Computed values

crystal & space group & case & functional & remark & result \\
\hline
KAuI$_{2}$ (potassium diiodoaurate) & P6$_{3}$/mmc & - & MS0 & doubtful & hole mass (harmonic mean over directions) 1.506 m_e \\
Cs$_{2}$ZnSiTe$_{4}$ & I-42m & - & r2SCAN & - & hole mass (harmonic mean over directions) 0.591 m_e \\
ordered Cs$_{0.5}$Rb$_{0.5}$KAuP & Pm & - & MS2 & - & hole mass (harmonic mean over directions) 2.263 m_e \\
Al$_{2}$TeS$_{4}$ & C2/m & - & rMS-RPBEl & - & hole mass (harmonic mean over directions) 1.039 m_e \\
K$_{2}$NaVO$_{8}$ & I-42m & - & AM05 & - & hole mass (harmonic mean over directions) 3.404 m_e \\
ordered Mg$_{0.2}$Zn$_{0.8}$Se$_{0.6}$Te$_{0.4}$ & Cm & - & r2SCAN-L & - & hole mass (harmonic mean over directions) 0.316 m_e \\
SnHg$_{3}$S$_{4}$ & I-42m & - & r2SCAN & - & hole mass (harmonic mean over directions) 0.922 m_e \\
Rb3AlF6 & I4/mmm & - & HSE06 & doubtful & hole mass (harmonic mean over directions) 7.457 m_e \\
ordered In$_{2}$Si$_{1.5}$Ge$_{0.5}$O$_{7}$ & R-3m & - & mBJ & - & hole mass (harmonic mean over directions) 3.629 m_e \\
ordered Sn$_{1.5}$Si$_{1.5}$N$_{4}$ & C2 & uniaxial [001] strain of +1% & PBEsol & - & hole mass (harmonic mean over directions) 1.443 m_e; energy relative to the unstrained cell 0.494 meV/atom; uniaxial stress, positive in tension 1.393 GPa \\
Li$_{5}$Cl$_{4}$F & R-3m & - & PBEsol & - & hole mass (harmonic mean over directions) 1.420 m_e \\
PbHg$_{2}$Zn$_{3}$Se$_{6}$ & Pmm2 & - & SCAN+rVV10 & - & hole mass (harmonic mean over directions) 0.901 m_e; median energy of the optical transitions 4.051 eV \\
O1-NiO2 & P-3m1 & +3.38% shear strain between [11-20] and [1-100] & rev-vdW-DF2 & doubtful & hole mass (harmonic mean over directions) 3.068 m_e \\
Y$_{4}$Cu$_{4}$O$_{4}$SSe$_{3}$ & P4mm & - & r2SCAN & - & hole mass (harmonic mean over directions) 0.716 m_e \\
SrPbSe$_{2}$ & P4/mmm & - & LDA & - & hole mass (harmonic mean over directions) 0.108 m_e \\
ordered In$_{0.5}$Al$_{1.5}$S$_{0.5}$Te$_{2.5}$ & Cm & pressurized to 3 GPa & LDA & doubtful & hole mass (harmonic mean over directions) 0.546 m_e \\